Simulation summary

the iron silicide Fe2Si3 (P-4c2) was studied in r²SCAN, where its volume of the conventional unit cell equals 234.2 Å³ and its number of atoms in the cell equals 20.
the scandium indium oxide ScInO3 (Cc) was studied in MACE-MPA-0 (machine-learned potential), where its unit cell volume equals 489.2 Å³ and its number of atoms in the cell equals 40.